Simulation summary

Compound	Space group	Functional	Result
tetragonal Ni3Zn2Al	P4/mmm	PET-OMat-S (machine-learned potential)	unit cell volume (Z = 1) 72.21 Å³
tetragonal AuIn4AlTe8	P-42m	DFT (r2SCAN)	unit cell volume 490.5 Å³; number of atoms in the cell 14
Sc2SbTe	R-3m	DFT (LDA)	unit cell volume (hexagonal axes, Z = 3) 286.1 Å³; volume per atom 23.84 Å³
trigonal Mg2Pt2Ga	P-3m1	DFT (r2SCAN)	unit cell volume 88.00 Å³; number of atoms in the cell 5
rhombohedral SrGe2P2	R-3m	rev-vdW-DF2	unit cell volume (hexagonal axes, 15 atoms) 333.9 Å³
cubic Dy3CdC	Pm-3m	r2SCAN+rVV10	unit cell volume 117.5 Å³; number of atoms in the cell 5; volume per atom 23.50 Å³
rhombohedral VTiCN	R3m	SevenNet-l3i5 (machine-learned potential)	unit cell volume (hexagonal axes) 112.5 Å³; number of formula units Z 3
AgAu3I4	C2/m	HSE06+D3	unit cell volume 499.7 Å³; number of formula units Z 2; volume per atom 31.23 Å³